Computed values

Crystal & Space group & Theory & Remark & Result \\
\hline
Ag2Pd2SbAs & P4mm, #99 & SevenNet-l3i5 (machine-learned potential) & - & unit cell volume 111.9 Å³; number of atoms in the cell 6 \\
CaZn2P2 & P-3m1 & PET-MAD-S 1.6+D3(BJ) (machine-learned potential) & - & unit cell volume 93.10 Å³; number of atoms in the cell 5 \\
Cr3Rh4 & I4/mmm, #139 & PBEsol & - & cell volume (14 atoms) 176.8 Å³ \\
HfPtS2Se2 & P3m1, #156 & r²SCAN+D3(BJ) & - & volume of the conventional unit cell 131.3 Å³; number of formula units Z 1; volume per atom 21.89 Å³ \\
LiLuPdSn & F-43m, #216 & SG4 & - & unit-cell volume 284.7 Å³; number of formula units Z 4 \\
CoAl3 & P42/mnm & r2SCAN & - & conventional cell volume (16 atoms) 239.3 Å³; volume per atom 14.95 Å³ \\
TiRuAuPt & Pmmm, #47 & TPSS & - & unit cell volume 60.50 Å³; number of atoms in the cell 4; volume per atom 15.12 Å³ \\
PdAu3 & I4/mmm & r2SCAN & - & unit cell volume (Z = 2) 134.6 Å³ \\
YCd3 & Fm-3m, #225 & r2SCAN & - & cell volume (Z = 4) 362.5 Å³; volume per atom 22.66 Å³ \\
Ni2In3 & P-3m1, #164 & WC & - & unit cell volume (5 atoms) 86.68 Å³ \\
NbMo2S3Se3 & P3m1, #156 & GFN1-xTB (tight binding) & doubtful: it relaxed to a cell whose proportions differ from the given one's by over 8% & unit-cell volume 161.6 Å³; number of formula units Z 1 \\
Ge2As2Te5 & P-3m1 & rev-vdW-DF2 & - & unit cell volume (9 atoms) 248.6 Å³ \\